DFT results

Formula, Symmetry, Case, Theory, Remark, Result
delafossite copper tantalum nitride, -, -, r²SCAN, -, mean Bader basin volume (Cu) 14.9 Å³; mean Bader basin volume (Ta) 9.8 Å³; mean Bader basin volume (N) 12.4 Å³
BaCeRb2S4, Imma, -, r2SCAN+rVV10, -, field gradient Vzz (Ba) -12.1 ×10²¹ V/m²; field gradient's asymmetry (Ba) 0.56; quadrupole coupling size (Ba) 69.2 MHz; highest NQR line (Ba) 36.4 MHz; field gradient Vzz (Ce) 11.2 ×10²¹ V/m²; field gradient's asymmetry (Ce) 0.95
AlMg3Sc4, P4/mmm, -, GGA-PBEsol, -, lowest optical phonon at the zone centre (negative if imaginary) 95.49 cm⁻¹
Li2S3Te, Cc, -, GGA-PBEsol, -, volume 19.0 Å³/atom
film of a-Al0.7Y0.3O1.5 on GaN, -, -, dielectric-dependent PBE0, a learned potential made the glass, calculated insulator gap 6.578 eV
(100)-oriented Mo3Ta4 surface, C2/m, 15.2 Å film, WC, -, work function 3.77 eV
AuCuSn, I4mm, -, HISS, -, calculated band gap 0.00 eV
AuH4I3N, P-1, -, r2SCAN+rVV10, -, plasma frequency 2.45 eV; rms Fermi velocity 8.41 ×10⁵ m/s; resistivity times mean free path 70.3 ×10⁻¹⁶ Ω m²; lowest plasma frequency 0.16 eV; highest plasma frequency 4.06 eV; resistivity times mean free path along best axis 26.0 ×10⁻¹⁶ Ω m²
La4NPTe2, P2/m, -, r2SCAN+rVV10, -, resistivity times mean free path along worst axis 71.2 ×10⁻¹⁶ Ω m²
amorphous Al2O3, -, "H on O's site, mean over sites", HSE, this method missed its lab check; a learned potential made the glass; only 2 of 6 sites gave a value, vertical level above valence band (charge 0 to -1) 5.76 eV; vertical level below conduction band (charge 0 to -1) -0.41 eV
YCu3Zn2, P6/mmm, -, r²SCAN, -, states at the Fermi level per eV per atom of its element (Y 4d) 1.27; states at the Fermi level per eV per atom of its element (Cu 3d) 0.12; states at the Fermi level per eV per atom of its element (Zn 3d) 0.015
lanthanum copper oxysulfide (LaCuOS), P4/nmm, -, HSE, -, formation energy -2.22 eV/atom